DFT results

With r²SCAN, we obtain for tetragonal Ir3CoLa2Si4 [P-4m2] a d ln μ/d ln V of the magnetic moment μ of 2.42 and a K of 138 GPa. Calculations on As substituting for Ge in Ti2Co3Ge [P63/mmc] (1 in 6) with r²SCAN yield a substitution energy of -0.39 eV. Calculations on tetragonal Y5Sb4S [I4/m] with r2SCAN+rVV10 yield a number of electrons in occupied 4d states per Y atom of 2.0, a number of electrons in occupied 5s states per Sb atom of 1.5, an occupied Sb 5s band centre relative to E_F of -9.68 eV, a number of electrons in occupied 5p states per Sb atom of 3.9, an occupied Sb 5p band centre relative to E_F of -2.80 eV and a number of electrons in occupied 3p states per S atom of 4.8. With PBE0, we obtain for rock-salt HfN [Fm-3m] a T_D of 512 K. Measurements on it find a Debye temperature of 291 K (NaCl type, 298 K, diffraction, X-ray Debye-Waller factors). With r²SCAN, we obtain for rhombohedral SrAl2O7B2 [R-3c] an elastic tensor component C11 of 195 GPa, an elastic tensor component C12 of 64.8 GPa, an elastic tensor component C13 of 69.4 GPa, an elastic tensor component C33 of 143 GPa, an elastic tensor component C44 of 16.5 GPa and an elastic tensor component C14 of -10.0 GPa. Calculations on Ac2FeIrO8 [P-1] with r2SCAN+U yield an electron effective mass of 2.80 m0. Calculations on orthorhombic MoZr [Imma] with r²SCAN yield a DOS(E_F) of 0.91 per eV per atom. With r²SCAN, we obtain for cubic Cu8Ca3 [Im-3m] an average volume per atom of 16.7 Å3/atom. Calculations on Co5AlO8 [R-3m] with r2SCAN+U yield a hydrostatic pressure coefficient of the energy gap of 1.4 meV/GPa, a calculated bandgap volume deformation potential α_V of -0.29 eV, a calculated change in the smallest direct energy gap per unit volumetric strain of -0.80 eV, a d ln μ/d ln V of the magnetic moment μ of 1.62 and a K of 214 GPa. Calculations on tetragonal Al4IrGe [I41/amd] with r²SCAN yield an intraband plasma frequency Ω_p of 5.0 eV, a Fermi-surface rms of the electron group velocity of 0.80 ×10⁶ m/s, a total density of states at E_F (spin up + spin down) of 0.26 per eV per atom, a total e–ph coupling constant of 0.38, a λ_tr of 0.38 and a λ_tr-weighted median phonon energy of 21 meV. With HSE, we obtain for tetragonal SnHgTl2Te4 [I-42m] a calculated energy gap of 0.70 eV. With HISS, we obtain for TiP-type MoC an average volume per atom of 10.1 Å3/atom. With r²SCAN, we obtain for tetragonal AlGa2La3 [P4/mmm] a number of electrons in occupied 5d states per La atom of 2.2, an occupied La 5d band centre relative to E_F of -1.86 eV, a number of electrons in occupied 4f states per La atom of 0.2, an occupied La 4f band centre relative to E_F of -0.98 eV, a number of electrons in occupied 4s states per Ga atom of 1.2 and an occupied Ga 4s band centre relative to E_F of -5.86 eV. Calculations on monoclinic ZrY2CaN4 [P2/m] with r²SCAN yield a number of electrons in occupied 4d states per Y atom of 1.5, an occupied Y 4d band centre relative to E_F of -2.35 eV, a number of electrons in occupied 4d states per Zr atom of 2.1, an occupied Zr 4d band centre relative to E_F of -2.75 eV, a number of electrons in occupied 2p states per N atom of 4.3 and an occupied N 2p band centre relative to E_F of -2.15 eV. Calculations on Al on Mo's site in 2H-MoS2 [P63/mmc] with HSE (remark: further charges may be stable) yield a (0/−) thermodynamic transition level above the valence band edge of 0.39 eV and a (0/−) thermodynamic transition level below the conduction band edge of 1.06 eV. Calculations on trigonal ScCoAgCl6 [P-31c] with HSE yield a calculated energy gap of 3.80 eV. Calculations on cubic Lu2Ca [Fd-3m] with r²SCAN yield a mean Ca Bader volume of 17.9 Å^3 and a mean Lu Bader volume of 42.8 Å^3. With r²SCAN, we obtain for Sc6IrP2 [P-62m] an elastic tensor component C11 of 149 GPa, an elastic tensor component C12 of 80.7 GPa, an elastic tensor component C13 of 70.1 GPa, an elastic tensor component C33 of 138 GPa and an elastic tensor component C44 of 65.7 GPa. Calculations on tetragonal BiSr4SbO [I4mm] with r2SCAN and r2SCAN+rVV10 (remark: signs depend on the cell's orientation) yield an ionic contribution to the Pockels coefficient r13 of 1.52 pm/V, an ionic contribution to the Pockels coefficient r51 of 0.87 pm/V and an ionic contribution to the Pockels coefficient r33 of -0.34 pm/V. Calculations on cubic Ta3CrBa4O12 [Im-3m] with r2SCAN+U yield a Ba 5d PDOS at E_F (states/eV/Ba atom) of 0.038, a Cr 3d PDOS at E_F (states/eV/Cr atom) of 0.16, a Ta 5d PDOS at E_F (states/eV/Ta atom) of 0.85 and an O 2p PDOS at E_F (states/eV/O atom) of 0.051. Calculations on tetragonal AlCr2 [I4/mmm] (for T = 300 K) with r²SCAN yield a frequency at 50% cumulative lattice thermal conductivity of 172 cm⁻¹ and a frequency at 90% cumulative lattice thermal conductivity of 246 cm⁻¹. Calculations on rhombohedral HgBaO2 [R-3m] with r²SCAN yield a number of electrons in occupied 5p states per Ba atom of 5.9, a band center ε_5p − E_VBM of occupied Ba states of -10.40 eV, a number of electrons in occupied 5d states per Hg atom of 9.6, a band center ε_5d − E_VBM of occupied Hg states of -6.11 eV, a number of electrons in occupied 2p states per O atom of 5.3 and a band center ε_2p − E_VBM of occupied O states of -1.41 eV. Calculations on cubic GaRhRuTi [F-43m] with r²SCAN yield an average frequency weighted by the Ti partial VDOS of 249 cm⁻¹, an average frequency weighted by the Ru partial VDOS of 189 cm⁻¹, an average frequency weighted by the Rh partial VDOS of 179 cm⁻¹ and an average frequency weighted by the Ga partial VDOS of 190 cm⁻¹. Calculations on monoclinic Pb3STeSe [C2/m] with r²SCAN yield a highest Gamma-point phonon wavenumber of the calculated cell of 189.5 cm⁻¹ and a mixing enthalpy with respect to P-3m1 Pb3STe2 and P-3m1 Pb3SSe2 of 13.96 meV atom⁻¹.